DFT results

Compound; Symmetry; Functional; Result; experimental value
orthorhombic LiSr₂Sn₃; Cmcm, no. 63; r2SCAN+rVV10; "mass per unit volume 4.62 g cm⁻³; crystal binding energy relative to isolated atoms 3.26 eV/atom; density of states at the Fermi level 0.207 per eV per atom"; -
rhombohedral BiMgI₂; R3̄m, no. 166; rev-vdW-DF2; mass per unit volume 5.58 g cm⁻³; -
triclinic CaWN₃; P1, no. 1; GGA-PBEsol; mass per unit volume 6.65 g cm⁻³; -
monoclinic MnSbF₇; C2/m, no. 12; r2SCAN+rVV10; "mass per unit volume 3.44 g cm⁻³; ΔE vs. competing phases 62 meV per atom; crystal binding energy relative to isolated atoms 3.99 eV/atom"; -
rhombohedral Nb₂CS₂; R3̄m, no. 166; r2SCAN+rVV10; "mass per unit volume 5.47 g cm⁻³; crystal binding energy relative to isolated atoms 6.50 eV/atom; density of states at the Fermi level 0.16 per eV per atom"; -
RbSb; Cmmm; r2SCAN+rVV10; "mass per unit volume 4.28 g cm⁻³; crystal binding energy relative to isolated atoms 2.25 eV/atom; density of states at the Fermi level 0.027 per eV per atom"; RbSb (phase not stated): density = 4.08 g/cm³ (X-ray)
Nb4NiP; P4/mcc; r²SCAN; "mass per unit volume 8.18 g cm⁻³; ΔE vs. competing phases 100 meV per atom; crystal binding energy relative to isolated atoms 6.13 eV/atom; density of states at the Fermi level 0.73 per eV per atom"; -
KNa2PO4; I-42m; r²SCAN; "mass per unit volume 2.70 g cm⁻³; ΔE vs. competing phases -3 meV per atom; crystal binding energy relative to isolated atoms 4.60 eV/atom"; -
cubic CsInI₃; Pm3̄m, no. 221; r2SCAN+rVV10; "mass per unit volume 4.74 g cm⁻³; ΔE vs. competing phases 25 meV per atom; crystal binding energy relative to isolated atoms 2.64 eV/atom; density of states at the Fermi level 0.22 per eV per atom"; -
orthorhombic TaCoB₄; Cmmm, no. 65; GGA-PBE; "mass per unit volume 9.41 g cm⁻³; ΔE vs. competing phases 101 meV per atom; crystal binding energy relative to isolated atoms 6.73 eV/atom; density of states at the Fermi level 0.20 per eV per atom"; -
SrAuSi3; I4mm; r²SCAN; "mass per unit volume 6.31 g cm⁻³; crystal binding energy relative to isolated atoms 4.22 eV/atom; density of states at the Fermi level 0.24 per eV per atom"; -
orthorhombic LuOCl; Pmmn, no. 59; r2SCAN+rVV10; "mass per unit volume 6.12 g cm⁻³; ΔE vs. competing phases 73 meV per atom; crystal binding energy relative to isolated atoms 6.30 eV/atom"; -
orthorhombic RbPbF₃; Pnma, no. 62; r²SCAN; "mass per unit volume 5.58 g cm⁻³; ΔE vs. competing phases 24 meV per atom; crystal binding energy relative to isolated atoms 3.92 eV/atom"; -
cubic LaRu₄P₁₂; Im3̄, no. 204; r²SCAN; "mass per unit volume 5.75 g cm⁻³; ΔE vs. competing phases -9 meV per atom; crystal binding energy relative to isolated atoms 4.88 eV/atom; density of states at the Fermi level 0.26 per eV per atom"; -
KNaTe2; P63/mmc; r2SCAN+rVV10; "mass per unit volume 3.56 g cm⁻³; ΔE vs. competing phases 58 meV per atom; crystal binding energy relative to isolated atoms 2.66 eV/atom"; -
high-pressure clinoenstatite (MgSiO₃); C2/c, no. 15; r²SCAN; "mass per unit volume 3.30 g cm⁻³; ΔE vs. competing phases 9 meV per atom; crystal binding energy relative to isolated atoms 6.04 eV/atom"; MgSiO3 (phase not stated): density = 3.192 g/cm³ (298 K, monoclinic crystals)